La2PdInO6 (P21/c, No. 14) by r2SCAN => conventional cell volume 273.2 Å³, number of formula units Z 2, volume per atom 13.66 Å³